Simulation summary

- Hf₃Rh₂V (P4/mmm, no. 123): DFT (r2SCAN) Fermi-level DOS projected onto Hf 5d orbitals (per eV per Hf atom) 0.65, Fermi-level DOS projected onto V 3d orbitals (per eV per V atom) 0.68, Fermi-level DOS projected onto Rh 4d orbitals (per eV per Rh atom) 0.42
- Au₂PoS (Cm, no. 8): r²SCAN+rVV10 Fermi-level DOS projected onto Au 5d orbitals (per eV per Au atom) 0.054, Fermi-level DOS projected onto Po 6p orbitals (per eV per Po atom) 0.23, Fermi-level DOS projected onto S 3p orbitals (per eV per S atom) 0.15